When Cl on O's site in Ga3AlO6 in R-3 (site 18f at 0.01 0.7 0.12, in the growth that favours it most) is calculated with r2SCAN with HSE06 band edges, the charge-state 0 formation energy (E_F at the VB maximum) is 4.74 eV.
We ran r2SCAN+U on BaLaCuCmO₅ in Cmmm, no. 65 and found that its energy above hull (E_hull) is 6 meV/atom, its density ρ is 8.31 g/cm3, its net magnetic moment is 0.00 μB per formula unit and its formation energy with SOC is -2.902 eV per atom.